Calculated properties

Calculations on CuCrO₄ (Imma) with r²SCAN+U yield a net moment of 0.00 μB/formula unit. With PBE, we obtain for Mo3Ni3B (Fd-3m) a total spin moment per formula unit of 0.00 μB. With rev-vdW-DF2, we obtain for TlSnClF₂ (Amm2) a magnetic moment per formula unit of 0.00 μB. Calculations on Ta₄Ni₅Ge₅ (I4̄) with r²SCAN+rVV10 yield a magnetic moment per formula unit of 0.00 μB.